* Sn<sub>2</sub>TaS<sub>2</sub>Se<sub>4</sub> (space group P3m1): mBEEF density of states within about 0.4 eV of the Fermi energy 0.232 states/eV per atom
* Bi<sub>2</sub>InTi<sub>5</sub> (space group C2/c), In<sub>Bi</sub><sup>0</sup> defect, 32-site supercell: HSE12s density of states within about 0.4 eV of the Fermi energy 0.605 states/eV per atom
* TaTiO<sub>4</sub> (space group Cmc2<sub>1</sub>): optPBE-vdW density of states within about 0.4 eV of the Fermi energy 0.314 states/eV per atom, spin polarization near E<sub>F</sub> 74.41 %, max. atomic spin moment m<sub>s</sub> 0.858 μ_B
* Al<sub>6</sub>Sr<sub>5</sub> (space group P-6m2), La<sub>Sr</sub> defect (14-fold site), 1/20 substitution: DFT-r2SCAN density of states within about 0.4 eV of the Fermi energy 0.537 states/eV per atom